Computed values

formula & space group & case & functional & remark & result & experiment \\
\hline
GaPd$_{2}$Mg & Fm$\bar{3}$m & magnesium-site indium (InMg), substitution level 1/8 & optPBE-vdW & - & ΔE$_{sub}$ 1.0 eV & - \\
Pt$_{6}$Mg$_{5}$Sb & Immm & - & r2SCAN & - & principal EFG component V$_{zz}$ at the Sb site 6.28 ×10²¹ V/m²; electric field gradient asymmetry η at the antimony nucleus 0.77; magnitude of e²qQ/h at the Sb site 82.5 MHz; highest zero-field quadrupole resonance frequency of the Sb nuclei 22.7 MHz & - \\
RhGdPO & P4/nmm & - & HSE06 & - & calculated electronic band gap 0.0 eV & - \\
Sn$_{5}$Pd & Fmmm & tin-site bismuth (BiSn) (site 1 of 3), substitution level 1/20 & LDA & - & ΔE$_{sub}$ 0.1 eV & - \\
a-Si$_{18.8}$Al$_{10.1}$B$_{7.2}$O$_{63.8}$ & - & - & r2SCAN+rVV10 & a learned potential made the glass & glass-limit thermal conductivity at 300 K from Cahill's formula 1.1 W/m-K; Cahill minimum lattice thermal conductivity κ$_{min}$ at high temperature 1.3 W/m-K; longitudinal acoustic (LA) sound velocity v$_{LA}$ 5.95 km/s; transverse sound speed c$_{T}$ 3.49 km/s & - \\
MgGa4O7 & C2/c & - & r2SCAN & - & centre wavenumber of the strongest Raman band 587 cm^-1; strongest Raman peak area as % of total spectral area 22; Raman scattering efficiency of the most intense mode 39 ×10⁻⁹ per cm per sr; total Raman scattering efficiency S 170 ×10⁻⁹ per cm per sr; Tr(ε$_{∞}$)/3 3.22 & - \\
Cd2TeSe & P-4m2 & - & r2SCAN & - & powder SHG coefficient 42.2 pm/V; largest second-harmonic generation d coefficient for all-parallel polarisations 57.7 pm/V; Miller coefficient 0.185 pm/V & - \\
Ti$_{2}$Eu$_{2}$O$_{7}$ & Fd$\bar{3}$m & - & r2SCAN & - & nearest-neighbour Ti–O distance 1.97 angstrom; nearest-neighbour Eu–O distance 2.21 angstrom & - \\
NiK$_{2}$Se$_{2}$ & Immm & - & r2SCAN+rVV10 shifted to the HSE06 gap & - & calculated optical absorption onset relative to E$_{g}$ 1.05 eV; direct optical absorption onset E$_{onset}$ at 10 μm⁻¹ 3.46 eV; optical absorption coefficient for vertical transitions at a wavelength of 589 nm 0.00 per μm; theoretical maximum power conversion efficiency of a 0.5 μm thick solar cell from direct absorption 3.2 % & - \\
AlRhY$_{4}$ & F$\bar{4}$3m & - & r2SCAN & - & principal EFG component V$_{zz}$ at the Rh site 9.99 ×10²¹ V/m²; electric field gradient asymmetry η at the rhodium nucleus 0.00; principal EFG component V$_{zz}$ at the Al site 1.24 ×10²¹ V/m²; electric field gradient asymmetry η at the aluminum nucleus 0.00; magnitude of e²qQ/h at the Al site 4.38 MHz; highest zero-field quadrupole resonance frequency of the Al nuclei 1.31 MHz & - \\
a-BN:H (45 at.% B, 40 at.% N and 15 at.% H, 2.411 g/cm3) & - & - & r2SCAN+rVV10 & a learned potential made the glass & average Born dynamical charge of boron 1.82 e; average Born dynamical charge of hydrogen 0.01 e; average Born dynamical charge of nitrogen -2.09 e & - \\
PdAuIn2 & P4/mmm & Mn substituting for Pd, 1 in 8 & r2SCAN+rVV10 & doubtful & ΔE$_{sub}$ 1.4 eV & - \\
Zr4ZnC2Sb & P-6m2 & - & r2SCAN & - & density of states at the Fermi level 0.51 per eV per atom & - \\
CaCO$_{3}$ & P2$_{1}$/c & - & PBEsol & - & volumetric mass density 3.44 g/cm3; decomposition energy ΔE$_{d}$ (compound minus competing phases) 240 meV per atom & CaCO3 (calcite, R-3c): density 2.712 g/cm³ (298 K) \\
Sr2CuSi2O7 & P-421m & - & r2SCAN & - & splitting between the top valence band and the next same-spin band 0.00 eV & - \\
antipolar orthorhombic HfO$_{2}$ & - & (0 1 0) surface plane, O-terminated, with Hf, O and O beneath & r2SCAN & - & surface energy per unit area 2.1 J/m^2 & - \\